hexagonal Ta2AgAl3 in P63/mmc was studied in SevenNet-0 (machine-learned potential), where its volume of the conventional unit cell (Z = 2) equals 194.3 Å³.
monoclinic Ni5Pt3GeSi7 in Pm was studied in PET-OMat-S (machine-learned potential), where its unit-cell volume (Z = 1) equals 217.5 Å³ and its volume per atom equals 13.59 Å³.
cubic Sc3NbH8 in Pm-3m was studied in r2SCAN, where its unit cell volume (12 atoms) equals 103.3 Å³.
Within r2SCAN, monoclinic Tl9Te7 in C2/m is found to have a volume of the conventional unit cell (Z = 2) of 1081 Å³.